Formula & Space group & Theory & Result \\
\hline
KVO$_{3}$ & Pbcm & B3LYP & unit cell volume (Z = 4) 336.4 Å³ \\
Tl$_{2}$HfSe$_{3}$ & P2$_{1}$/m & rVV10 & cell volume V (Z = 2) 346.7 Å³ \\
Mn$_{3}$VAl$_{2}$B$_{4}$ & Cm & r²SCAN & volume of the unit cell 183.0 Å³; number of formula units Z 2; volume per atom 9.152 Å³ \\
Ca$_{2}$Ni$_{2}$H$_{5}$ & P4/mmm & r²SCAN & volume of the conventional unit cell (9 atoms) 85.50 Å³; volume per atom 9.500 Å³ \\
Th$_{3}$Pd$_{20}$Ge$_{6}$ & Fm-3m & r²SCAN & unit cell volume (Z = 4) 1955 Å³ \\
Fe3Co4In & Pmmm & GGA-PBEsol & conventional cell volume 95.52 Å³; number of formula units Z 1; volume per atom 11.94 Å³ \\
TiOCl & Pmmn & rev-vdW-DF2 & unit cell volume 97.14 Å³; number of formula units Z 2; volume per atom 16.19 Å³ \\
Cu$_{8}$Se$_{3}$O & F-43m & LDA & cell volume V 921.8 Å³; number of formula units Z 4 \\
eta′-Cu$_{6}$Sn$_{5}$ & - & r²SCAN+rVV10 & unit cell volume 765.6 Å³; number of atoms in the cell 44 \\
Sn$_{3}$PtS$_{7}$Te & R3m & rev-vdW-DF2 & unit cell volume (hexagonal axes) 898.1 Å³; number of formula units Z 3 \\
eta-AuSn$_{4}$ & Ccce & MS-PBEl & cell volume 503.3 Å³; number of atoms in the cell 20 \\
Ti3Pt & Pm-3n & GGA-PBE & unit cell volume (8 atoms) 128.0 Å³ \\
ordered Hf$_{1.5}$Zr$_{0.5}$MoGe$_{2}$ & Amm2 & GGA-PBEsol & unit cell volume 343.8 Å³; number of atoms in the cell 20 \\
In$_{7}$As$_{2}$Sb$_{5}$ & R3m & GGA-PBEsol & volume of the conventional unit cell (hexagonal axes, Z = 3) 1376 Å³ \\
Ta$_{4}$Nb$_{2}$CN$_{2}$ & C2 & GGA-PBE & volume of the unit cell 245.9 Å³; number of atoms in the cell 18; volume per atom 13.66 Å³ \\
Ge4S5Se3 & Cm & GGA-PBE & volume of the unit cell 520.9 Å³; number of formula units Z 2; volume per atom 21.70 Å³ \\
V$_{6}$AlSn & P-3 & PET-MAD-S 1.6 (machine-learned potential) & unit cell volume (24 atoms) 346.6 Å³ \\
PbZn$_{6}$S$_{7}$ & R3m & PET-OMat-S+D3(BJ) (machine-learned potential) & cell volume V (hexagonal axes, 42 atoms) 884.0 Å³; volume per atom 21.05 Å³ \\
La$_{3}$B$_{2}$ & R-3 & r²SCAN & unit cell volume (hexagonal axes, Z = 9) 1099 Å³; volume per atom 24.43 Å³ \\
Cs$_{5}$P$_{5}$Se$_{12}$ & P-4 & LAK & volume of the conventional unit cell (Z = 2) 1551 Å³ \\
W$_{3}$SnSSe$_{7}$ & P3m1 & PBE+D3(BJ) & cell volume V 246.9 Å³; number of formula units Z 1 \\
BaAl2S4 & P3121 & r²SCAN & cell volume V 539.9 Å³; number of atoms in the cell 21 \\
ZrCuSiP & P4/nmm & r²SCAN & unit cell volume (8 atoms) 121.8 Å³ \\
SiC & P-4m2 & GGA-PBEsol & conventional cell volume (8 atoms) 83.83 Å³; volume per atom 10.48 Å³ \\